Simulation summary

## orthorhombic Ag$_2$SO$_4$, F-on-O substitution
hybrid DFT (HSE06) results
transition level above valence band (+1/-1): 2.01 eV
transition level below conduction band (+1/-1): 1.00 eV

## CaGa$_2$Se$_2$S$_2$ [Cccm], n-type conduction
HSE06 with spin–orbit coupling results
highest power factor over relaxation time (with a coefficient of at least 100 microvolt per K, 300 K): 9.5 ×10¹⁰ W/(m K² s)

## AuGaTe2 [I-42d], +2.4% uniaxial strain along [110]
r2SCAN0 results
energy relative to the unstrained cell: 3.413 meV/atom
uniaxial stress, positive in tension: 1.538 GPa

## MnTiVS4 [Cm]
DFT (r2SCAN) results
nearest neighbours (Ti–S): 2.38 Å
nearest neighbours (Mn–S): 2.42 Å
nearest neighbours (V–S): 2.42 Å

## Ba$_4$GeP [P4/mmm], Cl-on-P substitution, 1 of 4 replaced
DFT (r2SCAN) results
density of states within about 0.4 eV of the Fermi level: 0.596 states/eV per atom

## KNaMg2Si4O10F2 [C2/m], (001) surface
DFT (PBEsol) results
surface energy: 0.17 J/m2

## Cs$_3$Cu$_2$I$_5$ [Pnma]
LAK results
energy of formation: -1.17 eV/atom

## Cs$_2$NaCo(CN)$_6$ [P2$_1$/c], (010) slab, N-terminated, with N, C and C beneath, from the bulk band edges
DFT (r2SCAN) results
surface electron affinity: 3.02 eV

## V$_8$C$_3$N$_2$ [C2/m]
DFT (r2SCAN) results
elastic constant (C44): 85.4 GPa
elastic constant (C55): 108 GPa
elastic constant (C66): 164 GPa
elastic constant (C15): -6.5 GPa
elastic constant (C25): 22.0 GPa
elastic constant (C35): 0.8 GPa

## Ni7Pt2Cu [P-1]
DFT (r2SCAN) results
magnetisation: 0.58 T
spin polarisation at Fermi level: -60 %

## Ga$_2$Al$_2$As$_2$O$_9$ [Pbam], Si-on-Al substitution, at the chemical potential limit most favorable to the defect
r2SCAN with HSE06 band edges results
remark: further charges may be stable
formation energy with Fermi level in mid gap: 1.32 eV

## Ti2Nb4N3Cl5F [P-1]
r2SCAN+D4 results
shear modulus: 18 GPa
Young's modulus: 49 GPa

## SrCeAs$_2$ [P6$_3$/mmc]
r2SCAN with spin–orbit coupling results
valence spin splitting: 0.00 meV
valence spin splitting coefficient α: 0.00 eV Å
conduction spin splitting: 0.00 meV
conduction spin splitting coefficient α: 0.00 eV Å

## SbB$_3$P$_2$As$_2$ [P3m1]
r2SCAN+D3(BJ)-ATM+SOC results
energy of formation: -0.14 eV/atom

## amorphous strontium boron aluminum silicon oxynitride (B/(Sr+B+Al+Si) = 0.28, Al/(Sr+B+Al+Si) = 0.23, Si/(Sr+B+Al+Si) = 0.18, N/(N+O) = 0.42)
r2SCAN+rVV10 results
remark: a learned potential made the glass
electronic dielectric constant: 3.22
static dielectric constant: 9.36

## WRh$_5$ [Cmmm], interstitial Cl
DFT (r2SCAN) results
binding energy of one added Cl atom: -4.33 eV
volume that one added Cl atom takes up: 20.3 Å³
change of the cell's net moment with one Cl atom added: 0.00 μB